Computed values

- monoclinic Al2 Ga1 N3 (Cm, monoclinic): HSE06 phonon thermal conductivity along a at 300 K from the BTE with HSE06 force constants 110.42 W m-1 K-1, b-axis lattice thermal conductivity at 300 K (HSE06, phonon BTE) 155.17 W m-1 K-1, c-axis lattice thermal conductivity at 300 K from the Boltzmann transport equation with HSE06 116.36 W m-1 K-1, phonon MFP at 50% of cumulative κL at 300 K from the HSE06 Boltzmann transport equation 619.2 nm, isotropic average of κl at 300 K in the absence of isotopic disorder (HSE06 Boltzmann transport calculation) 134.71 W m-1 K-1, proportion of heat-carrying phonon scattering due to 4-phonon interactions at 300 K (Peierls-Boltzmann equation, HSE06 hybrid functional) 1.9 %